Formula  Symmetry  Theory  Result
Gd2GeI2  P-3m1  r²SCAN+rVV10  vibrational entropy (50 K) 38.0 J/(mol K); vibrational entropy (100 K) 97.0 J/(mol K); vibrational entropy (200 K) 174.5 J/(mol K); vibrational entropy (298 K) 222.5 J/(mol K); vibrational entropy (600 K) 308.5 J/(mol K); vibrational entropy (1000 K) 372.0 J/(mol K)
SSe2Ta2  P21/m, #11  r2SCAN  energy above hull 19 meV/atom; cohesive energy 5.75 eV/atom; states at Fermi level 0.34 per eV per atom; unenhanced Sommerfeld coefficient 4.00 mJ/(mol K²); density 9.38 g/cm³; formation energy with spin-orbit coupling -0.965 eV/atom
K3Mn2InCl9  P-3m1  r²SCAN+U+rVV10  energy above hull 90 meV/atom; states at Fermi level 0.12 per eV per atom; unenhanced Sommerfeld coefficient 4.2 mJ/(mol K²); density 2.75 g/cm³
AsLa2Te  P4/mmm, #123  r²SCAN+rVV10  energy above hull 74 meV/atom; cohesive energy 5.34 eV/atom; states at Fermi level 0.38 per eV per atom; unenhanced Sommerfeld coefficient 3.56 mJ/(mol K²); density 6.32 g/cm³; formation energy with spin-orbit coupling -1.829 eV/atom